* TlVI4 (P-1): r²SCAN+U+rVV10 cell volume (6 atoms) 223.1 Å³
* CdHg2ZnTe4 (Pmm2): PBEsol cell volume (8 atoms) 261.3 Å³
* D019 TiCo3: PBEsol cell volume (Z = 2) 89.87 Å³
* BaPb4S5 (Immm): PET-OMat-S (machine-learned potential) cell volume 568.5 Å³, number of atoms in the cell 20
* tetragonal Ti3Zn2Al (P4/mmm, tetragonal): r2SCAN cell volume (Z = 1) 93.72 Å³, volume per atom 15.62 Å³
* trigonal NbSi2O6 (P-31m, trigonal): PET-MAD-S 1.6 (machine-learned potential) cell volume (Z = 1) 81.51 Å³
* tetragonal Zn2SnGeSb4 (I-4, tetragonal): PBEsol0 cell volume 465.2 Å³, number of formula units Z 2
* MgNiPdAl (I4/mmm): HSE06 cell volume 224.2 Å³, number of atoms in the cell 16
* trigonal Li9Mg2ZnO3 (P-3m1, trigonal): PBEsol cell volume 195.1 Å³, number of formula units Z 1, volume per atom 13.01 Å³
* orthorhombic CeCoSi2 (Cmcm, orthorhombic): r2SCAN cell volume 265.6 Å³, number of atoms in the cell 16
* B2NP (P-6m2): PBE+D3 cell volume (4 atoms) 50.42 Å³, volume per atom 12.61 Å³
* Y5Si3 (P63/mcm): MS2 cell volume 391.7 Å³, number of atoms in the cell 16
* trigonal Zr8N9 (P-3m1, trigonal): r2SCAN cell volume (17 atoms) 207.7 Å³
* triclinic C8H12S4 (P-1, triclinic): rVV10 cell volume (Z = 1) 262.4 Å³, volume per atom 10.93 Å³
* hexagonal W2TiSe6 (P-6m2, hexagonal): GFN1-xTB (tight binding) (remark: doubtful: it relaxed to a cell whose proportions differ from the given one's by over 8%) cell volume (9 atoms) 173.5 Å³
* rhombohedral Co3PtSi4 (R3, rhombohedral): SevenNet-0 (machine-learned potential) cell volume (hexagonal axes, Z = 3) 285.5 Å³, volume per atom 11.90 Å³
* orthorhombic TaVCN (Pmm2, orthorhombic): PBE cell volume 81.16 Å³, number of atoms in the cell 8
* monoclinic ordered PtSn0.25Si0.75 (P21, monoclinic): r2SCAN cell volume (16 atoms) 266.9 Å³
* rhombohedral CdOsBr6 (R-3, rhombohedral): PET-OMAD-S (machine-learned potential) cell volume (hexagonal axes, Z = 3) 619.4 Å³
* orthorhombic Al3PAs2 (Imm2, orthorhombic): LDA cell volume 258.2 Å³, number of formula units Z 2, volume per atom 21.52 Å³
* tetragonal In7P5As2 (I-4m2, tetragonal): PBEsol cell volume 733.1 Å³, number of atoms in the cell 28
* monoclinic ordered W0.5Mo0.5GeSi (Cm, monoclinic): AM05 cell volume 336.3 Å³, number of atoms in the cell 24
* orthorhombic ScFe2Al10 (Cmcm, orthorhombic): r2SCAN cell volume (52 atoms) 774.8 Å³
* hexagonal Re3B4C (P63/mmc, hexagonal): r2SCAN cell volume 148.3 Å³, number of atoms in the cell 16, volume per atom 9.270 Å³
* Heusler HfPd2Al (Fm-3m, cubic): PBEsol cell volume 255.7 Å³, number of formula units Z 4
* monoclinic PtAg2Cu3 (P2/m, monoclinic): EAM (force field) cell volume 83.91 Å³, number of atoms in the cell 6, volume per atom 13.98 Å³
* hexagonal SrGa2 (P6/mmm, hexagonal): r2SCAN cell volume (Z = 1) 76.89 Å³, volume per atom 25.63 Å³
* rhombohedral Si13C14P (R3, rhombohedral): r2SCAN cell volume (hexagonal axes, 84 atoms) 860.2 Å³
* RbBr (P63/mmc): PBEsol cell volume (Z = 2) 199.3 Å³
* orthorhombic Cu2Se3 (Fdd2, orthorhombic): r2SCAN cell volume (40 atoms) 846.4 Å³
* GeSSe (P3m1): PET-OMat-S+D3(BJ) (machine-learned potential) cell volume (3 atoms) 63.57 Å³
* orthorhombic WFeB (Pnma, orthorhombic): r2SCAN cell volume 125.3 Å³, number of atoms in the cell 12, volume per atom 10.44 Å³